With r2SCAN meta-GGA, we obtain for a neutral N vacancy in MgZrN2 in R-3m (N-rich) a formation energy of 3.74 eV.